Simulation summary

Si3As4O12 (P1, triclinic) was studied in r²SCAN, where its density equals 3.37 g/cm³, its energy above competing phases equals 33 meV/atom and its cohesive energy equals 5.17 eV/atom.
CaPtGa6 (P4/mmm, tetragonal) was studied in r²SCAN, where its density of states within about 0.2 eV of the Fermi level equals 0.270 states/eV per atom.
CuB2GeO6 (R-3, rhombohedral) was studied in GGA-PBEsol, where its density of states within about 0.2 eV of the Fermi level equals 0.476 states/eV per atom, its spin polarisation near the Fermi level equals -100 % and its largest spin moment on one atom equals 0.677 μB.
Within GGA-PBEsol, GaB4AsSb4 (Cm, monoclinic) is found to have a density of states within about 0.2 eV of the Fermi level of 0.049 states/eV per atom.
Within DFT-LDA, ZrNb3Ru (R3m, rhombohedral) (remark: doubtful: it includes the strain energy of another functional's geometry) is found to have a formation energy of -0.11 eV/atom.
Within r²SCAN+rVV10, Rb2ZnBiH (P21/m) is found to have a nearest neighbours (Zn–H) of 1.68 Å, a nearest neighbours (Zn–Bi) of 2.69 Å and a nearest neighbours (Rb–H) of 2.98 Å.
Within r²SCAN, LaNbNi2Sn2 (Pmn21) is found to have a field gradient Vzz (La) of -4.55 ×10²¹ V/m², a field gradient's asymmetry (La) of 0.05, a quadrupole coupling size (La) of 22.7 MHz, a highest NQR line (La) of 4.86 MHz, a field gradient Vzz (Nb) of 3.79 ×10²¹ V/m² and a field gradient's asymmetry (Nb) of 0.30.
InGeMoO6 (P42nm, tetragonal) was studied in r²SCAN+U, where its distance to the next valence band of its spin equals 0.46 eV.
Ca4SiP (P4/mmm, tetragonal) was studied in r²SCAN (remark: metallic, and in good metals electrons carry most of the heat), where its bulk over shear modulus equals 1.57, its longitudinal sound speed equals 6.14 km/s, its transverse sound speed equals 3.61 km/s, its mean sound speed equals 4.00 km/s, its Debye temperature equals 390 K and its minimum lattice thermal conductivity equals 0.80 W/(m K).
Within PBEsol+SOC, CaCo2B2N (I4/mmm, tetragonal) is found to have a density of states within about 0.2 eV of the Fermi level of 0.664 states/eV per atom, a largest spin moment on one atom of 0.235 μB and a largest orbital moment on one atom, in size of 0.017 μB.
Within r²SCAN, Ni2GaGe2 (Pmmn, orthorhombic) is found to have an interband ε2 (3 eV) of 11 and an interband ε2 (5 eV) of 14.
Within r²SCAN, LaAu3In (Cmcm, orthorhombic) is found to have a bulk modulus of 83 GPa.